Computed values

compound  theory  remark  result
amorphous IZO (Zn:In = 68:32)  r2SCAN+rVV10  a learned potential made the glass  Cahill-Pohl minimum thermal conductivity at 300 K 0.91 W/m·K; Cahill–Pohl κ<sub>min</sub> in the high-temperature limit 1.0 W/m·K; longitudinal acoustic (LA) sound velocity v<sub>LA</sub> 4.98 km/s; shear wave velocity 2.42 km/s
CrB-type HfAl  r²SCAN  -  V/N 18.8 Å³ per atom